Computed values

formula & space group & method & remark & result \\
\hline
ZrPtSi & No. 216 & revTPSS & - & volume of the unit cell 224.7 Å³; number of formula units Z 4 \\
Hf2Zr3Rh3 & Immm & SevenNet-0 (machine-learned potential) & doubtful: it relaxed to a cell whose proportions differ from the given one's by over 8% & volume of the unit cell 304.2 Å³; number of formula units Z 2; volume per atom 19.01 Å³ \\
Cd₂SeTe & No. 166 & DFT (PBEsol) & - & volume of the unit cell (hexagonal axes) 296.4 Å³; number of atoms in the cell 12; volume per atom 24.70 Å³ \\
BaHfAu₂Ga₂ & No. 187 & DFT (r2SCAN) & - & volume of the unit cell 137.0 Å³; number of formula units Z 1; volume per atom 22.83 Å³ \\
Pb₂FeMoO₆ & No. 12 & r²SCAN+U & - & volume of the unit cell 252.8 Å³; number of atoms in the cell 20 \\
MoWPt₄ & No. 12 & DFT (r2SCAN) & - & volume of the unit cell (12 atoms) 182.2 Å³ \\
W₅Cr & No. 123 & hybrid DFT (HSE06) & - & volume of the unit cell 90.70 Å³; number of atoms in the cell 6 \\
LaPt₂Zn₃ & No. 191 & DFT (PBEsol) & - & volume of the unit cell (Z = 1) 106.3 Å³ \\
TiSi4C5 & I-4m2 & mBEEF & - & volume of the unit cell 215.7 Å³; number of atoms in the cell 20 \\
stannous chloride (SnCl₂) & No. 225 & DFT (LDA) & - & volume of the unit cell (12 atoms) 304.7 Å³ \\
dicalcium silicate (Ca₂SiO₄) & No. 15 & DFT (PBEsol) & - & volume of the unit cell 375.2 Å³; number of formula units Z 4 \\
CoAu₅ & No. 123 & DFT (LDA) & - & volume of the unit cell (Z = 1) 94.83 Å³ \\
Y₃CuSiS₇ & No. 173 & r²SCANh & - & volume of the unit cell (Z = 2) 481.4 Å³; volume per atom 20.06 Å³ \\
nickel selenide (NiSe) & No. 225 & DFT (PBEsol) & - & volume of the unit cell 117.8 Å³; number of atoms in the cell 8 \\
beta-osmium tetraphosphide & No. 2 & DFT (r2SCAN) & - & volume of the unit cell (Z = 3) 235.1 Å³ \\
TaSi₂C₃ & No. 36 & r²SCAN+SOC & - & volume of the unit cell 271.4 Å³; number of formula units Z 4 \\